{"compound": "Cd3HgTe4", "space_group": "P-43m, cubic", "method": "r²SCAN and r²SCAN+rVV10", "remark": "signs depend on the cell's orientation", "electronic term of the EO tensor element r41 [pm/V]": -7.24}
{"compound": "C24H20BRb", "space_group": "I-42m, tetragonal", "method": "r²SCAN and r²SCAN+rVV10", "remark": "signs depend on the cell's orientation", "electronic term of the EO tensor element r41 [pm/V]": -0.27, "electronic term of the EO tensor element r63 [pm/V]": -0.27}
{"compound": "CaAlO4B", "space_group": "Ccc2, orthorhombic", "method": "r2SCAN", "remark": "signs depend on the cell's orientation", "electronic term of the EO tensor element r33 [pm/V]": 0.33, "electronic term of the EO tensor element r23 [pm/V]": -0.16, "electronic term of the EO tensor element r13 [pm/V]": -0.25, "electronic term of the EO tensor element r42 [pm/V]": -0.16, "electronic term of the EO tensor element r51 [pm/V]": -0.24}
{"compound": "GaZnON", "space_group": "Pmc21, orthorhombic", "method": "r2SCAN", "remark": "signs depend on the cell's orientation", "electronic term of the EO tensor element r13 [pm/V]": 2.56, "electronic term of the EO tensor element r51 [pm/V]": 2.53, "electronic term of the EO tensor element r33 [pm/V]": 0.98, "electronic term of the EO tensor element r23 [pm/V]": 0.43, "electronic term of the EO tensor element r42 [pm/V]": 0.42}
{"compound": "WLaBO6", "space_group": "P21, monoclinic", "method": "r2SCAN", "remark": "signs depend on the cell's orientation", "electronic term of the EO tensor element r61 [pm/V]": -0.36, "electronic term of the EO tensor element r22 [pm/V]": 0.06, "electronic term of the EO tensor element r12 [pm/V]": -0.37, "electronic term of the EO tensor element r43 [pm/V]": -0.20, "electronic term of the EO tensor element r41 [pm/V]": 0.11, "electronic term of the EO tensor element r63 [pm/V]": 0.11}
{"compound": "AgAlP2S6", "space_group": "C2", "method": "r²SCAN and r²SCAN+rVV10", "remark": "signs depend on the cell's orientation", "electronic term of the EO tensor element r61 [pm/V]": 1.54, "electronic term of the EO tensor element r12 [pm/V]": 1.54, "electronic term of the EO tensor element r22 [pm/V]": -1.40, "electronic term of the EO tensor element r32 [pm/V]": 0.23, "electronic term of the EO tensor element r43 [pm/V]": 0.14, "electronic term of the EO tensor element r52 [pm/V]": 0.03}
{"compound": "Y5Lu3O12", "space_group": "P1, triclinic", "method": "r2SCAN", "remark": "signs depend on the cell's orientation", "electronic term of the EO tensor element r32 [pm/V]": 0.03, "electronic term of the EO tensor element r11 [pm/V]": -0.05, "electronic term of the EO tensor element r43 [pm/V]": 0.03, "electronic term of the EO tensor element r13 [pm/V]": 0.00, "electronic term of the EO tensor element r31 [pm/V]": 0.01, "electronic term of the EO tensor element r62 [pm/V]": 0.03}
{"compound": "Zn2Mo3O8", "space_group": "P63mc", "method": "r²SCAN and r²SCAN+U", "remark": "signs depend on the cell's orientation", "electronic term of the EO tensor element r51 [pm/V]": 1.42, "electronic term of the EO tensor element r13 [pm/V]": 0.91, "electronic term of the EO tensor element r33 [pm/V]": -0.48}
{"compound": "Au2O(SeO3)2", "space_group": "Pba2", "method": "r²SCAN and r²SCAN+rVV10", "remark": "signs depend on the cell's orientation", "electronic term of the EO tensor element r33 [pm/V]": -0.41, "electronic term of the EO tensor element r42 [pm/V]": -0.70, "electronic term of the EO tensor element r23 [pm/V]": -0.43, "electronic term of the EO tensor element r51 [pm/V]": -0.64, "electronic term of the EO tensor element r13 [pm/V]": -0.41}
{"compound": "sinoite (Si2ON2)", "method": "r2SCAN", "remark": "signs depend on the cell's orientation", "electronic term of the EO tensor element r23 [pm/V]": -0.35, "electronic term of the EO tensor element r42 [pm/V]": -0.34, "electronic term of the EO tensor element r51 [pm/V]": -0.20, "electronic term of the EO tensor element r13 [pm/V]": -0.23}
{"compound": "BaCaMgBi2", "space_group": "Cmc21", "method": "r²SCAN and r²SCAN+rVV10", "remark": "signs depend on the cell's orientation", "electronic term of the EO tensor element r33 [pm/V]": 2.07, "electronic term of the EO tensor element r51 [pm/V]": 0.62, "electronic term of the EO tensor element r42 [pm/V]": -0.21, "electronic term of the EO tensor element r13 [pm/V]": 0.61, "electronic term of the EO tensor element r23 [pm/V]": -0.21}
{"compound": "Zn3TeSe2", "space_group": "Cc, monoclinic", "method": "r²SCAN and r²SCAN+rVV10", "remark": "signs depend on the cell's orientation", "electronic term of the EO tensor element r33 [pm/V]": 2.91, "electronic term of the EO tensor element r21 [pm/V]": 2.08, "electronic term of the EO tensor element r62 [pm/V]": 2.07, "electronic term of the EO tensor element r11 [pm/V]": -2.03, "electronic term of the EO tensor element r42 [pm/V]": -1.46, "electronic term of the EO tensor element r23 [pm/V]": -1.47}
{"compound": "TaCsB2O6", "space_group": "Pmn21, orthorhombic", "method": "r2SCAN", "remark": "signs depend on the cell's orientation", "electronic term of the EO tensor element r33 [pm/V]": -0.24, "electronic term of the EO tensor element r13 [pm/V]": -0.08, "electronic term of the EO tensor element r51 [pm/V]": -0.08, "electronic term of the EO tensor element r42 [pm/V]": 0.07, "electronic term of the EO tensor element r23 [pm/V]": 0.07}
{"compound": "CuCNH2S2", "space_group": "P212121", "method": "r2SCAN", "remark": "signs depend on the cell's orientation", "electronic term of the EO tensor element r41 [pm/V]": 0.13, "electronic term of the EO tensor element r52 [pm/V]": 0.08, "electronic term of the EO tensor element r63 [pm/V]": 0.10}
{"compound": "ZrCa2F8", "space_group": "I-42m, tetragonal", "method": "r2SCAN", "remark": "signs depend on the cell's orientation", "electronic term of the EO tensor element r41 [pm/V]": -0.04, "electronic term of the EO tensor element r63 [pm/V]": -0.04}
{"compound": "SnPtS", "space_group": "Pca21, orthorhombic", "method": "r2SCAN", "remark": "signs depend on the cell's orientation", "electronic term of the EO tensor element r33 [pm/V]": -1.44, "electronic term of the EO tensor element r51 [pm/V]": 0.29, "electronic term of the EO tensor element r42 [pm/V]": 0.39, "electronic term of the EO tensor element r23 [pm/V]": 0.41, "electronic term of the EO tensor element r13 [pm/V]": 0.30}
{"compound": "Mg2HfSnO6", "space_group": "R3", "method": "r2SCAN", "remark": "signs depend on the cell's orientation", "electronic term of the EO tensor element r33 [pm/V]": 1.07, "electronic term of the EO tensor element r13 [pm/V]": -0.21, "electronic term of the EO tensor element r22 [pm/V]": -0.45, "electronic term of the EO tensor element r11 [pm/V]": 0.12, "electronic term of the EO tensor element r41 [pm/V]": 0.00, "electronic term of the EO tensor element r51 [pm/V]": -0.21}
{"compound": "SnCdNa2S4", "space_group": "I-4, tetragonal", "method": "r²SCAN and r²SCAN+rVV10", "remark": "signs depend on the cell's orientation", "electronic term of the EO tensor element r41 [pm/V]": -2.05, "electronic term of the EO tensor element r63 [pm/V]": -2.04, "electronic term of the EO tensor element r13 [pm/V]": -0.21, "electronic term of the EO tensor element r51 [pm/V]": -0.21}
{"compound": "kiddcreekite WSnCu6S8", "method": "r2SCAN", "remark": "signs depend on the cell's orientation", "electronic term of the EO tensor element r41 [pm/V]": -0.99}
{"compound": "AlSrSiN3", "space_group": "P21, monoclinic", "method": "r2SCAN", "remark": "signs depend on the cell's orientation", "electronic term of the EO tensor element r22 [pm/V]": 0.88, "electronic term of the EO tensor element r61 [pm/V]": -0.38, "electronic term of the EO tensor element r41 [pm/V]": -0.03, "electronic term of the EO tensor element r63 [pm/V]": -0.03, "electronic term of the EO tensor element r52 [pm/V]": -0.04, "electronic term of the EO tensor element r32 [pm/V]": -0.29}
{"compound": "In7GeIrO8", "space_group": "F-43m, cubic", "method": "r2SCAN", "remark": "signs depend on the cell's orientation", "electronic term of the EO tensor element r41 [pm/V]": -4.08}
{"compound": "MoNa3O3F3", "space_group": "R3, rhombohedral", "method": "r2SCAN", "remark": "signs depend on the cell's orientation", "electronic term of the EO tensor element r33 [pm/V]": 1.69, "electronic term of the EO tensor element r13 [pm/V]": 0.34, "electronic term of the EO tensor element r11 [pm/V]": 0.10, "electronic term of the EO tensor element r41 [pm/V]": 0.00, "electronic term of the EO tensor element r51 [pm/V]": 0.38, "electronic term of the EO tensor element r22 [pm/V]": -0.10}
{"compound": "NbTl3Se4", "space_group": "I-43m, cubic", "method": "r²SCAN and r²SCAN+rVV10", "remark": "signs depend on the cell's orientation", "electronic term of the EO tensor element r41 [pm/V]": -1.25}
{"compound": "ZnMgO2", "space_group": "Pmc21, orthorhombic", "method": "r2SCAN", "remark": "signs depend on the cell's orientation", "electronic term of the EO tensor element r33 [pm/V]": -1.99, "electronic term of the EO tensor element r23 [pm/V]": 0.60, "electronic term of the EO tensor element r13 [pm/V]": 0.59, "electronic term of the EO tensor element r42 [pm/V]": 0.58, "electronic term of the EO tensor element r51 [pm/V]": 0.59}
{"compound": "GaScCa2S5", "space_group": "Cmc21, orthorhombic", "method": "r2SCAN", "remark": "signs depend on the cell's orientation", "electronic term of the EO tensor element r42 [pm/V]": -0.65, "electronic term of the EO tensor element r13 [pm/V]": 0.77, "electronic term of the EO tensor element r51 [pm/V]": 0.81, "electronic term of the EO tensor element r23 [pm/V]": -0.66, "electronic term of the EO tensor element r33 [pm/V]": -0.19}
{"compound": "Ba4As2S", "space_group": "I-42d, tetragonal", "method": "r²SCAN and r²SCAN+rVV10", "remark": "signs depend on the cell's orientation", "electronic term of the EO tensor element r63 [pm/V]": -0.87, "electronic term of the EO tensor element r41 [pm/V]": -0.84}
{"compound": "CdMg2S3", "space_group": "Fdd2, orthorhombic", "method": "r2SCAN", "remark": "signs depend on the cell's orientation", "electronic term of the EO tensor element r13 [pm/V]": -1.03, "electronic term of the EO tensor element r23 [pm/V]": 1.05, "electronic term of the EO tensor element r42 [pm/V]": 1.05, "electronic term of the EO tensor element r51 [pm/V]": -1.04, "electronic term of the EO tensor element r33 [pm/V]": -0.02}
{"compound": "Pt4TiHf2Sb4", "space_group": "I-42m, tetragonal", "method": "r2SCAN", "remark": "signs depend on the cell's orientation", "electronic term of the EO tensor element r41 [pm/V]": 2.21, "electronic term of the EO tensor element r63 [pm/V]": 2.10}
{"compound": "defect chalcopyrite In2ZnTe4", "method": "r²SCAN and r²SCAN+rVV10", "remark": "signs depend on the cell's orientation", "electronic term of the EO tensor element r63 [pm/V]": 4.85, "electronic term of the EO tensor element r41 [pm/V]": 4.95, "electronic term of the EO tensor element r51 [pm/V]": 0.20, "electronic term of the EO tensor element r13 [pm/V]": 0.20}
{"compound": "3R-WS2", "space_group": "R3m, rhombohedral", "method": "r²SCAN and r²SCAN+rVV10", "remark": "signs depend on the cell's orientation", "electronic term of the EO tensor element r33 [pm/V]": 1.07, "electronic term of the EO tensor element r22 [pm/V]": 0.52, "electronic term of the EO tensor element r51 [pm/V]": 0.14, "electronic term of the EO tensor element r13 [pm/V]": 0.06}
{"compound": "Ti3O3N2", "space_group": "Cm, monoclinic", "method": "r2SCAN", "remark": "signs depend on the cell's orientation", "electronic term of the EO tensor element r62 [pm/V]": 1.35, "electronic term of the EO tensor element r11 [pm/V]": 0.93, "electronic term of the EO tensor element r33 [pm/V]": 0.01, "electronic term of the EO tensor element r53 [pm/V]": -1.05, "electronic term of the EO tensor element r23 [pm/V]": 0.19, "electronic term of the EO tensor element r21 [pm/V]": 0.97}
{"compound": "ZnCdTe2", "space_group": "Cm, monoclinic", "method": "r²SCAN and r²SCAN+rVV10", "remark": "signs depend on the cell's orientation", "electronic term of the EO tensor element r51 [pm/V]": 2.74, "electronic term of the EO tensor element r13 [pm/V]": 2.74, "electronic term of the EO tensor element r11 [pm/V]": 1.92, "electronic term of the EO tensor element r21 [pm/V]": -1.64, "electronic term of the EO tensor element r33 [pm/V]": -1.68, "electronic term of the EO tensor element r62 [pm/V]": -1.61}